Calculated properties

According to PET-MAD-S 1.6 (machine-learned potential), CuVO3 [Im-3, #204] has a volume of the unit cell (Z = 8) of 373.7 Å³.
At the GFN1-xTB (tight binding) level, GaAs [P42/mnm, #136] shows a volume of the unit cell of 203.0 Å³, a number of formula units Z of 4 and a volume per atom of 25.38 Å³.
At the DFT (LDA) level, cubic AlAs shows a volume of the unit cell (Z = 4) of 178.6 Å³.
According to r2SCAN+rVV10, LiGdHg30Se8S24 [P1] has a volume of the unit cell of 1663 Å³, a number of atoms in the cell of 64 and a volume per atom of 25.98 Å³.
According to DFT (r2SCAN), Sr3CuZn2 [Pnma, #62] has a volume of the unit cell (24 atoms) of 739.9 Å³ and a volume per atom of 30.83 Å³.
According to DFT (r2SCAN), CuAu-ordered CuAlS2 has a volume of the unit cell (4 atoms) of 73.12 Å³ and a volume per atom of 18.28 Å³.
According to OFR2, AuP [Imma, #74] has a volume of the unit cell (8 atoms) of 168.3 Å³.
According to DFT (r2SCAN), Hf(CN2)2 [P42/mnm, #136] has a volume of the unit cell of 239.3 Å³, a number of atoms in the cell of 14 and a volume per atom of 17.09 Å³.
According to DFT (r2SCAN), Ti2PdSi2 [Immm] has a volume of the unit cell (10 atoms) of 149.2 Å³.
According to MACE-MPA-0 (machine-learned potential), NaScTiPbO6 [R3, #146] has a volume of the unit cell (hexagonal axes) of 376.7 Å³ and a number of formula units Z of 3.
According to r2SCAN+U+rVV10, CsMnBr3 [P63/mmc, #194] has a volume of the unit cell of 321.1 Å³ and a number of atoms in the cell of 10.
According to hybrid DFT (HSE06), BeWN2 [P63mc, #186] has a volume of the unit cell of 70.08 Å³ and a number of atoms in the cell of 8.